Calculated properties

Within r2SCAN+rVV10, PdBi2/monolayer PtSe2 is found to have an ideal work of separation (unrelaxed) of 0.413 J m⁻², a height of the monolayer above the substrate surface of 3.18 angstrom, a contact work function of 3.83 eV and a ΔE_vac on adding the sheet of 0.852 eV.
Ag(100)/monolayer HfS2 was studied in r2SCAN+rVV10, where its ideal work of separation (unrelaxed) equals 0.778 J m⁻², its height of the monolayer above the substrate surface equals 2.488 angstrom and its contact work function equals 4.338 eV.
Within r2SCAN+rVV10, monolayer phosphorene on W(110) (remark: the sheet didn't stay whole) is found to have an ideal work of separation (unrelaxed) of 4.63 J m⁻², a height of the monolayer above the substrate surface of 2.03 angstrom, a contact work function of 4.96 eV and a ΔE_vac on adding the sheet of -0.583 eV.
Within r2SCAN+rVV10, Cu(110)/monolayer PdSe2 (remark: the sheet didn't stay whole) is found to have an ideal work of separation (unrelaxed) of 1.58 J m⁻², a height of the monolayer above the substrate surface of 1.94 angstrom, a contact work function of 4.50 eV and a ΔE_vac on adding the sheet of 0.442 eV.
Within r2SCAN+rVV10, monolayer PtSe2 on Re(0001) is found to have an ideal work of separation (unrelaxed) of 1.77 J m⁻², a height of the monolayer above the substrate surface of 2.37 angstrom and a contact work function of 4.99 eV.
Within r2SCAN+rVV10, Mg(0001)/monolayer WSSe (Se side down) is found to have an ideal work of separation (unrelaxed) of 0.386 J m⁻², a height of the monolayer above the substrate surface of 2.94 angstrom, a contact work function of 3.92 eV and a ΔE_vac on adding the sheet of 0.748 eV.
Co(0001)/monolayer WSe2 was studied in r2SCAN+rVV10, where its ideal work of separation (unrelaxed) equals 1.02 J m⁻², its height of the monolayer above the substrate surface equals 2.44 angstrom, its contact work function equals 5.02 eV and its ΔE_vac on adding the sheet equals -0.825 eV.
monolayer Bi2Se3 on Ru(0001) was studied in r2SCAN+rVV10, where its ideal work of separation (unrelaxed) equals 1.805 J m⁻², its height of the monolayer above the substrate surface equals 2.182 angstrom, its contact work function equals 5.144 eV and its ΔE_vac on adding the sheet equals -0.422 eV.
Within r2SCAN+rVV10, monolayer PbI2 on Sn(100) is found to have an ideal work of separation (unrelaxed) of 0.247 J m⁻², a height of the monolayer above the substrate surface of 3.66 angstrom, a contact work function of 4.17 eV and a ΔE_vac on adding the sheet of -0.0928 eV.
Cd(0001)/monolayer InSe was studied in r2SCAN+rVV10, where its ideal work of separation (unrelaxed) equals 0.379 J m⁻², its height of the monolayer above the substrate surface equals 3.26 angstrom, its contact work function equals 3.89 eV and its ΔE_vac on adding the sheet equals 0.269 eV.
Within r2SCAN+rVV10, 1T-TaS2/monolayer Bi2Se3 is found to have an ideal work of separation (unrelaxed) of 0.272 J m⁻², a height of the monolayer above the substrate surface of 3.207 angstrom and a contact work function of 5.209 eV.
Within r2SCAN+rVV10, In(101)/monolayer MoSSe (S side down) is found to have an ideal work of separation (unrelaxed) of 0.516 J m⁻², a height of the monolayer above the substrate surface of 3.011 angstrom and a contact work function of 3.879 eV.
monolayer α-In2Se3 (octahedral In down) on MoSi2(110) was studied in r2SCAN+rVV10, where its ideal work of separation (unrelaxed) equals 1.163 J m⁻², its height of the monolayer above the substrate surface equals 2.514 angstrom and its contact work function equals 4.159 eV.
Ti(10-10)/monolayer SnSe was studied in r2SCAN+rVV10 (remark: the sheet didn't stay whole), where its ideal work of separation (unrelaxed) equals 2.967 J m⁻², its height of the monolayer above the substrate surface equals 1.615 angstrom, its contact work function equals 3.930 eV and its ΔE_vac on adding the sheet equals 0.035 eV.
monolayer GaSe on Al(110) was studied in r2SCAN+rVV10, where its ideal work of separation (unrelaxed) equals 0.324 J m⁻², its height of the monolayer above the substrate surface equals 3.04 angstrom, its contact work function equals 4.04 eV and its ΔE_vac on adding the sheet equals -0.0633 eV.
Mo(100)/monolayer PtS2 was studied in r2SCAN+rVV10 (remark: the sheet didn't stay whole), where its ideal work of separation (unrelaxed) equals 3.944 J m⁻², its height of the monolayer above the substrate surface equals 1.883 angstrom, its contact work function equals 3.916 eV and its ΔE_vac on adding the sheet equals 1.634 eV.